Simulation summary

Calculations on MnHBr4 [P-1, no. 2] with r2SCAN+U+rVV10 yield a cell volume V (Z = 2) of 303.0 Å³.
Calculations on Heusler Pd2TiIn with PET-MAD (a learned potential that was trained on r2SCAN), at its own relaxed structure and not DFT's yield a cell volume V (16 atoms) of 262.6 Å³.
With LDA, we obtain for Zr7Mo [P4/mmm] a cell volume V of 162.3 Å³, a number of atoms in the cell of 8 and a volume per atom of 20.28 Å³.
Calculations on InHf2NbO8 [P1, no. 1] with r2SCAN yield a cell volume V (12 atoms) of 138.0 Å³.
Calculations on Ni5V2O8F4 [P-1, no. 2] with r2SCAN+rVV10 yield a cell volume V of 204.1 Å³ and a number of formula units Z of 1.
With r2SCAN, we obtain for Sc6SeO12 [R-3, no. 148] a cell volume V (hexagonal axes) of 623.6 Å³, a number of formula units Z of 3 and a volume per atom of 10.94 Å³.
With r2SCAN, we obtain for KHgBiF6 [P-6, no. 174] a cell volume V (9 atoms) of 126.8 Å³.
Calculations on Mg6Cu16Si7 [Fm-3m, no. 225] with r2SCAN yield a cell volume V of 1554 Å³, a number of atoms in the cell of 116 and a volume per atom of 13.40 Å³.